Calculated properties

Within r2SCAN+rVV10, monoclinic Y5SnTe5 (C2/m) is found to have a hull distance of 0.0 meV atom⁻¹, an atomisation energy per atom of 4.99 eV/atom, a DOS(EF) of 0.22 per eV per atom, a γ_bare of 5.6 mJ/(mol K²), a ρ of 5.74 g/cc and a SOC-corrected formation energy of -1.553 eV/atom.